{"formula": "ScPd5Al4", "sg": "P4/mmm", "xc": "r²SCAN", "density of states within about 0.2 eV of the Fermi energy [states/eV per atom]": 0.397}
{"formula": "Sc12Fe6Al", "sg": "Im-3", "xc": "r²SCAN", "E_form [eV per atom]": 0.0}
{"formula": "SrWO4", "sg": "I41/amd", "experiment": "SrWO4 (scheelite, I41/a): refractive index 1.9267 (single crystal, at 435.8 nm, in the basal plane, minimum deviation prism)", "xc": "HSE06+BSE", "binding energy E_bind of the lowest momentum-direct exciton [eV]": 2.093, "energy of the lowest optically active exciton [eV]": 4.428, "refractive index n at 589 nm with electron-hole interaction": 1.828}
{"formula": "LaBi", "sg": "Fm-3m", "xc": "r2SCAN+rVV10", "Bader volume averaged over La sites [Å3]": 25.2, "Bader volume averaged over Bi sites [Å3]": 47.5}
{"formula": "Mg2CdSe3", "sg": "C2/c", "xc": "DD-r2SCANH with spin-orbit coupling", "excess of the smallest direct bandgap over the fundamental bandgap at the DD-r2SCANH level [eV]": 0.00}
{"formula": "MnCu3", "sg": "P6_3/mmc", "xc": "r²SCAN", "logarithmic volume derivative of the magnetic moment": 0.34, "bulk modulus (K) [GPa]": 136}
{"formula": "LaCuMg2S4", "sg": "Cmcm", "case": "holes", "xc": "HSE06 with spin–orbit coupling", "S at carrier concentration 1e+18 cm⁻³ and T = 300 K [uV/K]": 514, "S at carrier concentration 1e+19 cm⁻³ and T = 300 K [uV/K]": 323, "S at carrier concentration 1e+20 cm⁻³ and T = 300 K [uV/K]": 163}
{"formula": "Cu2CdSnTe4", "sg": "I-42m", "case": "at 300 K", "xc": "r2SCAN+rVV10", "cubic anharmonicity of the forces at classical thermal amplitudes as a percentage of the harmonic term": 22, "100 × τ_4ph⁻¹/τ_total⁻¹ for heat-carrying modes": 19, "percentage of κ_lat carried by phonon coherences": 2}
{"formula": "ZrCoP", "sg": "Pnma", "xc": "r²SCAN", "solar absorptance αs (opaque) [%]": 46, "visible light transmittance of a 10 nm film [%]": 22, "width of the photon-energy range with hyperbolic dispersion [eV]": 0.00, "average interband contribution to Im(ε) in the 800–2500 nm range": 31}
{"formula": "beta-Ga2O3", "sg": "C2/m", "case": "Ca on Ga's site next to Ti on Ga's site", "xc": "PBE0", "binding energy of the complex (energy cost of separating the pair) for (Ca_{Ga}-Ti_{Ga})^+1 from Ca_{Ga}^0 + Ti_{Ga}^+1 [eV]": 0.42, "binding energy of the complex (energy cost of separating the pair) for (Ca_{Ga}-Ti_{Ga})^0 from Ca_{Ga}^-1 + Ti_{Ga}^+1 [eV]": 0.70}
{"formula": "BaZnAs2", "sg": "Cmcm", "xc": "r2SCAN+rVV10", "calculated band-gap energy [eV]": 0.0}
{"formula": "Sr2MnPd3Sn4", "sg": "P-4m2", "case": "119Sn Mössbauer spectrum", "xc": "r²SCAN", "average Mössbauer isomer shift (IS) referenced to CaSnO3 or SnO2 [mm/s]": 1.85}
{"formula": "Ag3Zn8GaAl4Te16", "sg": "P-4m2", "xc": "HSEsol", "magnetization M [μB/atom]": 0.0}
{"formula": "La2NBr2F", "sg": "Ibam", "case": "Er on La's site, in the growth that favours it most", "xc": "r2SCAN with HSE06 band edges", "formation energy in the 0 charge state with the Fermi level at the valence band maximum [eV]": 0.46}
{"formula": "C12H9ClN4O6", "sg": "P2_1", "xc": "r2SCAN+rVV10", "energy above the convex hull [meV per atom]": 411, "E_coh per atom [eV per atom]": 4.95, "crystal density [g/cc]": 1.76}
{"formula": "TbCuW2O8", "sg": "P-1", "xc": "r²SCAN", "44 component of the elastic stiffness tensor in Voigt notation [GPa]": 49.8, "55 component of the elastic stiffness tensor in Voigt notation [GPa]": 55.1, "66 component of the elastic stiffness tensor in Voigt notation [GPa]": 57.6, "14 component of the elastic stiffness tensor in Voigt notation [GPa]": -3.0, "15 component of the elastic stiffness tensor in Voigt notation [GPa]": 15.9, "16 component of the elastic stiffness tensor in Voigt notation [GPa]": -0.3}